Q: What does r2SCAN + spin-orbit coupling give for dashkovaite (C2H6MgO6)?
A: The valence-band spin splitting is 0.00 meV, the k-linear spin-splitting coefficient of the valence band is 0.00 eV Å, the spin-splitting energy ΔE (CB) is 0.00 meV and the conduction-band spin-splitting coefficient α is 0.00 eV Å.

Task: estimate the r2SCAN + spin-orbit coupling result for monoclinic rubidium silver gold arsenide (Rb4AgAuAs2) [No. 12].
Answer: valence-band spin splitting 0.00 meV, k-linear spin-splitting coefficient of the valence band 0.00 eV Å, spin-splitting energy ΔE (CB) 0.00 meV and conduction-band spin-splitting coefficient α 0.00 eV Å

Q: What does r2SCAN + spin-orbit coupling give for monoclinic C15H15NO3 [No. 4]?
A: The valence-band spin splitting is 0.00 meV and the spin-splitting energy ΔE (CB) is 0.00 meV.

Q: What does r2SCAN + spin-orbit coupling give for triclinic (C4H6O6)(C4H4N2) [No. 1]?
A: The valence-band spin splitting is 0.00 meV and the spin-splitting energy ΔE (CB) is 0.00 meV.

Q: What does r2SCAN + spin-orbit coupling give for trigonal yttrium cadmium indium chloride (YCdInCl6) [No. 163]?
A: The valence-band spin splitting is 0.00 meV, the k-linear spin-splitting coefficient of the valence band is 0.00 eV Å, the spin-splitting energy ΔE (CB) is 0.00 meV and the conduction-band spin-splitting coefficient α is 0.00 eV Å.

Task: estimate the r2SCAN + spin-orbit coupling result for trigonal RaInIO6 [No. 149].
Answer: valence-band spin splitting 78 meV and spin-splitting energy ΔE (CB) 0.00 meV

Task: estimate the r2SCAN + spin-orbit coupling result for tetragonal cadmium gold bromide (CdAu2Br4) [No. 121].
Answer: valence-band spin splitting 9 meV, k-linear spin-splitting coefficient of the valence band 0.21 eV Å, spin-splitting energy ΔE (CB) 0.00 meV and conduction-band spin-splitting coefficient α 0.10 eV Å

Q: What does r2SCAN + spin-orbit coupling give for orthorhombic FrLi2Bi intermetallic [No. 59]?
A: The valence-band spin splitting is 0.00 meV, the k-linear spin-splitting coefficient of the valence band is 0.00 eV Å, the spin-splitting energy ΔE (CB) is 0.00 meV and the conduction-band spin-splitting coefficient α is 0.00 eV Å.